[GGA-PBEsol] TaCuAl in No. 74: lowest optical phonon at the zone centre (negative if imaginary) = 113.3 cm⁻¹, electron-phonon coupling constant λ = 0.251, electrons' mean free path at 300 K = 6.815 nm
[r²SCAN] Y3GaC in No. 74: field gradient Vzz (Ga) = -0.29 ×10²¹ V/m², field gradient's asymmetry (Ga) = 0.91, quadrupole coupling size (Ga) = 1.18 MHz, highest NQR line (Ga) = 0.668 MHz, field gradient Vzz (C) = -0.15 ×10²¹ V/m², field gradient's asymmetry (C) = 0.62
[r2SCAN with spin–orbit coupling] AgZn2GaSe4 in Pm (remark: The undoped crystal's own electrons and holes change the coefficient by 10 μV/K or more up to 10¹⁹ per cm³ at 300 K, up to 10²⁰ at 600 K and up to 10²⁰ at 900 K, and the second set's often at heavier doping and lower temperature too. Those values, of which some even have their sign reversed, hang on the gap, and on giving electrons and holes the same relaxation time. r2SCAN usually makes a gap too narrow. HSE06 gives these bands a gap of 0.53 eV): undoped conductivity over relaxation time (best conducting, 300 K) = 0.81 ×10¹⁸ per Ω m s, undoped conductivity over relaxation time (best conducting, 600 K) = 2.4 ×10¹⁸ per Ω m s, undoped conductivity over relaxation time (best conducting, 900 K) = 4.5 ×10¹⁸ per Ω m s, undoped conductivity over relaxation time (second, 300 K) = 0.37 ×10¹⁸ per Ω m s, undoped conductivity over relaxation time (second, 600 K) = 1.4 ×10¹⁸ per Ω m s, undoped conductivity over relaxation time (second, 900 K) = 2.9 ×10¹⁸ per Ω m s
[r2SCAN+rVV10] Pnma CoB(210) on Cmcm La3TaO7(100) (remark: this method failed a lab check: work of separation): work of separation = 1.16 J/m²
[r2SCAN+rVV10] Hg2GeSe4 in Pc: density = 7.06 g/cm³, energy above competing phases = -14 meV/atom, cohesive energy = 2.61 eV/atom [experimental value: Hg2GeSe4 (tetragonal, low-temperature modification, I-4): density = 7.09 g/cm³ (direct experimental density, not X-ray)]
[r²SCAN] UON in No. 62: electron density of states mass = 13 m_e, effective density of conduction states at 300 K = 1.2e+21 per cm³, distance to the next conduction band of its spin = 0.00 eV, hole mass = 5.1 m_e, hole density of states mass = 4.9 m_e, effective density of valence states at 300 K = 2.7e+20 per cm³
[PET-OMAD-S+D3(BJ) (machine-learned potential)] Te2O3F2 in No. 2, sheet, 1-layer: cleavage energy = 0.73 J/m²
[r²SCAN] Zr2Rh6C in No. 225: mean Bader basin volume (Zr) = 12.2 Å³, mean Bader basin volume (Rh) = 16.1 Å³, mean Bader basin volume (C) = 6.8 Å³
[HSE] Rb2Ag2SrCl6 in C2/m: calculated band gap = 4.37 eV
[GGA-PBEsol] BaAgBSe3 in C2/m, at 6 GPa (remark: without LO-TO splitting): top optical phonon = 748 cm⁻¹
[r²SCAN] Mg3Hg4Se2Te5 in No. 160, +0.8% [0001] uniaxial strain: volume = 32.7 Å³ per atom
[r2SCAN+rVV10] CaNi8 in I4/mmm, neutral H interstitial, 27-atom cell: density of states within about 0.4 eV of the Fermi level = 1.040 states/eV per atom, spin polarisation near the Fermi level = -72.40 %, net spin moment of the cell = 13.92 μB, largest spin moment on one atom = 0.709 μB